Computed values

At the DFT (r2SCAN) level, Mg6PtZn5 (space group P2/m) shows an absorption cross section per unit volume of a small sphere in water from 400 to 700 nm of 9.1 μm²/μm³ and an absorption cross section per unit volume of a small sphere in water from 700 to 1350 nm of 1.6 μm²/μm³.